Simulation summary

Task: estimate the r2SCAN result for Pd2AgAu8 in C2/m (remark: metallic, and in good metals electrons carry most of the heat).
Answer: Pugh's ductility index (B/G) 5.14, v_l 3.39 km s⁻¹, speed of sound (transverse waves) 1.33 km s⁻¹, mean sound velocity v_m 1.51 km s⁻¹, Debye temp. 175 K and lower limit of lattice thermal conductivity 0.51 W/m-K

Q: What does r2SCAN give for SrCu₂Zn₂ in I4/mmm?
A: The free-carrier plasma energy without interband screening is 6.14 eV, the minimum unscreened ħω_p over polarizations is 5.08 eV, the lowest bulk plasmon energy is 11.06 eV, the −ε′/ε″ (633 nm) is 1.6, the solar absorptivity of the opaque material is 23 % and the T_vis of a 10 nm film is 35 %.

Q: What does r2SCAN+rVV10 with HSE06 band edges give for the rhombohedral In₆WO₁₂(0001)/hexagonal WSe₂(0001) heterojunction?
A: The valence-band edge of In₆WO₁₂ above that of WSe₂ is -2.33 eV and the conduction-band edge of In₆WO₁₂ above that of WSe₂ is -0.0217 eV.

As measured, unstrained PbS (rocksalt, Fm-3m) has a smallest direct gap of 0.41 eV (300 K).
Q: What does r2SCAN give for galena (lead sulfide) in Fm3̄m (uniaxially strained by +3% along [110], zero transverse strain)?
A: The calculated minimum direct band gap is 0.706 eV.

Q: What does r2SCAN+rVV10 give for K in Im-3m?
A: The E_f is 0.00 eV/atom.

Task: estimate the r2SCAN result for Nb₂Ru₃In₂ in R3̄m.
Answer: average Bader charge of Nb 1.24 e, average Bader charge of Ru -1.00 e and average Bader charge of In 0.26 e

Q: What does PET-OMAD-S (machine-learned potential) give for ZnAl2B6 in P6/mmm?
A: The elastic stiffness constant C11 is 524.4 GPa, the elastic stiffness constant C12 is 77.95 GPa, the elastic stiffness constant C13 is 0.51 GPa, the elastic stiffness constant C33 is 351.4 GPa and the elastic stiffness constant C44 is -0.23 GPa.

Task: estimate the r2SCAN with independent particles and HSE06's gap, where absorption reaches 1 per μm result for Sr₅W₃O₁₄ in Cc (gap: HSE06, wavelength: 532, thickness: 500) (remark: by direct transitions alone, 0.58 eV above the indirect gap).
Answer: photon energy at α = 1 × 10⁴ cm⁻¹ 4.55 eV

Q: What does r2SCAN+rVV10 give for Gd₂Cl₅ in P2₁/m?
A: The E_hull is 0.0 meV/atom, the cohesive energy (E_coh) is 4.76 eV/atom and the density is 4.72 g/cc.

Q: What does r2SCAN give for the (101) facet of MgHfN₂ in I4₁/amd (MgN-terminated, with HfN beneath, from the bulk band edges)?
A: The conduction band minimum below the vacuum level is 3.02 eV.

Task: estimate the r2SCAN result for Mg₂Ni₃Si Laves phase (uniaxial strain ε = -1% along [0001]).
Answer: volume 12.8 A^3/atom

Q: What does PBEsol+U+D3(BJ) give for uranium nitride chloride in P4/nmm (remark: doubtful: it relaxed to a cell whose proportions differ from the given one's by over 8%)?
A: The magnetic moment is 0.67 μB per atom.